Boltzmann equation in the hybrid HSE06 run on rhombohedral Cu₃TiTa₃O₁₁ in R3̄c, rhombohedral, temperature: 300 finished: mean width of the phonons, as a share of their frequency, in HSE06 at 300 K = 15.3 %